DFT-PBEsol predicts that cubic NbIrTiAl (F4̄3m, #216) (remark: not the ground state) has a magnetic moment per formula unit of 2.00 μB.

DFT-PBEsol gives cubic ScCo₂Pb (Fm3̄m, #225) (remark: another spin order may be lower) a magnetic moment per formula unit of 1.08 μB.

DFT-r2SCAN predicts that monoclinic GdIrO₃ (P2₁/c, #14) (remark: the magnetic order is undecided) has a total magnetization per formula unit of 0.00 Bohr magnetons.

optB88-vdW predicts that Y2MoNbSi2 (P-4m2) has a net magnetic moment of 0.00 μB per formula unit.

r²SCAN+U gives BaMoF5 (C2/c) a total magnetic moment of 0.00 μB per formula unit.

DFT-r2SCAN gives monoclinic Rb₂NbO₂(AsO₄) (P2₁/m, #11) a magnetic moment of 0.00 μB per formula unit.

r²SCAN+rVV10 gives rhombohedral HgScO₂ (R3̄m, #166) a total magnetization per formula unit of 0.00 Bohr magnetons.

r²SCAN+rVV10 predicts that osbornite (TiN) has a total magnetic moment per formula unit of 0.00 μB.

DFT-r2SCAN predicts that tetragonal V₄Tc (I4/m, #87) has a magnetic moment per formula unit of 0.00 μB.

r²SCAN+rVV10 predicts that trigonal FeIn₂O₄(OH) (P3m1, #156) has a net magnetic moment of 0.00 μB per formula unit.

DFT-HSE06 gives hexagonal Fe₃GaSn₂ (P6/mmm, #191) a magnetic moment of 0.00 μB/formula unit.

HSE06+D3(BJ) predicts that trigonal VSnS₂Te₂ (P3m1, #156) (remark: another spin order may be lower) has a magnetic moment per formula unit of 1.56 μB.

r²SCAN+rVV10 predicts that tetragonal Ba₁₀Bi₄O₃ (I4/mmm, #139) has a total magnetic moment per formula unit of 0.00 μB.

DFT-PBE predicts that orthorhombic Fe₂Co (Cmme, #67) (remark: another spin order may be lower) has a magnetic moment of 6.65 μB per formula unit.

DFT-PBEsol gives tetragonal Cr₂ZrCN₂ (I4mm, #107) (remark: another spin order may be lower) a total spin moment of 3.50 μB per formula unit.

r²SCAN+U predicts that triclinic CrSn₂O₅ (P1̄, #2) has a magnetic moment per formula unit of 0.00 μB.